Q: What does DFT-r2SCAN give for Ru2AuGa3 (P4/mmm)?
A: The energy above the hull (EAH) is 58 meV/atom, the cohesive energy of the solid is 4.36 eV atom⁻¹, the N(EF) is 0.26 per eV per atom, the Sommerfeld constant without mass enhancement is 3.66 mJ/(mol K²), the density is 11.68 g/cm^3 and the ΔEf with SOC is -0.276 eV atom⁻¹.

Q: What does r2SCAN+rVV10 give for HfTiTe3 (No. 11)?
A: The energy above the hull (EAH) is 31 meV/atom, the cohesive energy of the solid is 4.71 eV atom⁻¹, the N(EF) is 0.42 per eV per atom, the Sommerfeld constant without mass enhancement is 4.90 mJ/(mol K²), the density is 7.64 g/cm^3 and the ΔEf with SOC is -0.881 eV atom⁻¹.

Q: What does DFT-r2SCAN give for Co3Pt (No. 44)?
A: The energy above the hull (EAH) is 81 meV/atom, the cohesive energy of the solid is 5.00 eV atom⁻¹, the N(EF) is 0.79 per eV per atom, the Sommerfeld constant without mass enhancement is 7.48 mJ/(mol K²), the density is 12.8 g/cm^3 and the ΔEf with SOC is -0.035 eV atom⁻¹.

Task: estimate the DFT-r2SCAN result for Ca2Si9B36C (No. 8).
Answer: energy above the hull (EAH) 21 meV/atom, cohesive energy of the solid 5.94 eV atom⁻¹, N(EF) 0.25 per eV per atom, Sommerfeld constant without mass enhancement 28.8 mJ/(mol K²) and density 2.50 g/cm^3